Simulation summary

- Ba₂AgAu in P2₁/m: r2SCAN stiffness coefficient c11 41.5 GPa, stiffness coefficient c12 22.4 GPa, stiffness coefficient c13 17.4 GPa, stiffness coefficient c22 45.2 GPa, stiffness coefficient c23 24.9 GPa, stiffness coefficient c33 42.0 GPa
- Y₆SnTe₂Se₃ in C2/m: r2SCAN+rVV10 stiffness coefficient c46 24.6 GPa
- BaCrThN₄ in P2₁/m: r2SCAN stiffness coefficient c44 22.9 GPa, stiffness coefficient c55 30.9 GPa, stiffness coefficient c66 8.5 GPa, stiffness coefficient c15 -14.0 GPa, stiffness coefficient c25 0.6 GPa, stiffness coefficient c35 -11.8 GPa
- La₈PTe₄S₃ in R-3m: r2SCAN+rVV10 stiffness coefficient c11 118 GPa, stiffness coefficient c12 36.6 GPa, stiffness coefficient c13 53.8 GPa, stiffness coefficient c33 106 GPa, stiffness coefficient c44 56.6 GPa, stiffness coefficient c14 -24.9 GPa
- Nd₂O₃ in Ia-3: r2SCAN stiffness coefficient c11 189 GPa, stiffness coefficient c12 105 GPa, stiffness coefficient c44 60.6 GPa
- CsPO₂F₂ in Pnma: r2SCAN stiffness coefficient c44 6.9 GPa, stiffness coefficient c55 5.0 GPa, stiffness coefficient c66 8.8 GPa
- C₂H₂KN₉ in P2₁/c: r2SCAN+rVV10 stiffness coefficient c46 0.1 GPa
- Sr₃Ag₃Al in C2/m: r2SCAN stiffness coefficient c11 46.2 GPa, stiffness coefficient c12 29.5 GPa, stiffness coefficient c13 27.8 GPa, stiffness coefficient c22 53.0 GPa, stiffness coefficient c23 19.5 GPa, stiffness coefficient c33 52.3 GPa
- La₂Pd₆AuB in C2/m: r2SCAN stiffness coefficient c44 29.4 GPa, stiffness coefficient c55 25.8 GPa, stiffness coefficient c66 46.6 GPa, stiffness coefficient c15 22.2 GPa, stiffness coefficient c25 -22.1 GPa, stiffness coefficient c35 15.1 GPa
- YRhCu in Cmcm: r2SCAN stiffness coefficient c44 30.0 GPa, stiffness coefficient c55 68.6 GPa, stiffness coefficient c66 37.4 GPa
- Ru5Pt in P-62m: r2SCAN stiffness coefficient c11 588 GPa, stiffness coefficient c12 200 GPa, stiffness coefficient c13 183 GPa, stiffness coefficient c33 661 GPa, stiffness coefficient c44 137 GPa
- LiP5 in Pna21: r2SCAN stiffness coefficient c11 85.9 GPa, stiffness coefficient c12 19.8 GPa, stiffness coefficient c13 16.7 GPa, stiffness coefficient c22 56.1 GPa, stiffness coefficient c23 9.5 GPa, stiffness coefficient c33 144 GPa
- Na3Cd2IrO6 in C2/m: r2SCAN stiffness coefficient c46 -3.0 GPa
- Ti₃VGa₂ in Cmmm: r2SCAN stiffness coefficient c44 97.7 GPa, stiffness coefficient c55 108 GPa, stiffness coefficient c66 56.0 GPa
- TiTa₄S₈ in P6₃/mmc: r2SCAN stiffness coefficient c11 219 GPa, stiffness coefficient c12 58.3 GPa, stiffness coefficient c13 29.3 GPa, stiffness coefficient c33 114 GPa, stiffness coefficient c44 56.8 GPa
- K₂ZrSnSe₄ in P2/m: r2SCAN+rVV10 stiffness coefficient c44 27.2 GPa, stiffness coefficient c55 26.3 GPa, stiffness coefficient c66 33.0 GPa, stiffness coefficient c15 -8.7 GPa, stiffness coefficient c25 12.8 GPa, stiffness coefficient c35 -0.7 GPa
- Ti₄NbNi₄P₄ in I4/m: r2SCAN stiffness coefficient c16 -9.0 GPa
- Ca₂ZnAl₂ in C2/m: r2SCAN stiffness coefficient c11 78.0 GPa, stiffness coefficient c12 29.4 GPa, stiffness coefficient c13 28.2 GPa, stiffness coefficient c22 80.2 GPa, stiffness coefficient c23 30.3 GPa, stiffness coefficient c33 81.1 GPa
- CaIrO4 in P21: r2SCAN stiffness coefficient c11 212 GPa, stiffness coefficient c12 102 GPa, stiffness coefficient c13 63.4 GPa, stiffness coefficient c22 182 GPa, stiffness coefficient c23 90.1 GPa, stiffness coefficient c33 187 GPa
- Hf2CAs in P63/mmc: r2SCAN stiffness coefficient c11 300 GPa, stiffness coefficient c12 95.6 GPa, stiffness coefficient c13 124 GPa, stiffness coefficient c33 351 GPa, stiffness coefficient c44 155 GPa
- C₇H₅LaO₇S in P-1: r2SCAN+rVV10 stiffness coefficient c11 50.2 GPa, stiffness coefficient c12 28.0 GPa, stiffness coefficient c13 48.6 GPa, stiffness coefficient c22 42.7 GPa, stiffness coefficient c23 30.3 GPa, stiffness coefficient c33 154 GPa
- BaTi₄Te₈ in R-3m: r2SCAN+rVV10 stiffness coefficient c11 67.1 GPa, stiffness coefficient c12 16.3 GPa, stiffness coefficient c13 15.3 GPa, stiffness coefficient c33 35.7 GPa, stiffness coefficient c44 12.1 GPa, stiffness coefficient c14 -6.6 GPa
- La2NiZnGe4 in Amm2: r2SCAN stiffness coefficient c44 59.3 GPa, stiffness coefficient c55 58.9 GPa, stiffness coefficient c66 50.4 GPa
- Bi₆TaO₁₂ in R-3: r2SCAN stiffness coefficient c15 -5.3 GPa
- C₈H₆N₆NiZn in C2/c: r2SCAN+rVV10 stiffness coefficient c44 3.2 GPa, stiffness coefficient c55 19.9 GPa, stiffness coefficient c66 7.3 GPa, stiffness coefficient c15 -21.9 GPa, stiffness coefficient c25 -1.9 GPa, stiffness coefficient c35 -16.9 GPa
- ordered Ir₂ZnSn₀.₅Ge₀.₅ in P4/mmm: r2SCAN stiffness coefficient c11 320 GPa, stiffness coefficient c12 179 GPa, stiffness coefficient c13 198 GPa, stiffness coefficient c33 284 GPa, stiffness coefficient c44 81.5 GPa, stiffness coefficient c66 132 GPa
- C₂₄H₃₂CuN₄O₆ in P-1: r2SCAN+rVV10 stiffness coefficient c11 25.1 GPa, stiffness coefficient c12 11.7 GPa, stiffness coefficient c13 9.6 GPa, stiffness coefficient c22 46.6 GPa, stiffness coefficient c23 13.1 GPa, stiffness coefficient c33 19.8 GPa
- LaAg₄Al in Cmmm: r2SCAN stiffness coefficient c44 32.1 GPa, stiffness coefficient c55 37.7 GPa, stiffness coefficient c66 31.0 GPa
- RhInGa in Pnma: r2SCAN stiffness coefficient c44 79.7 GPa, stiffness coefficient c55 52.0 GPa, stiffness coefficient c66 87.8 GPa
- La₃Gd₅O₁₂ in I2₁2₁2₁: r2SCAN stiffness coefficient c44 60.6 GPa, stiffness coefficient c55 60.2 GPa, stiffness coefficient c66 58.6 GPa
- VPd6Al in P4/mmm: r2SCAN stiffness coefficient c11 238 GPa, stiffness coefficient c12 161 GPa, stiffness coefficient c13 160 GPa, stiffness coefficient c33 231 GPa, stiffness coefficient c44 104 GPa, stiffness coefficient c66 105 GPa
- ScPt₂Si in Cmcm: r2SCAN stiffness coefficient c44 63.2 GPa, stiffness coefficient c55 91.5 GPa, stiffness coefficient c66 96.7 GPa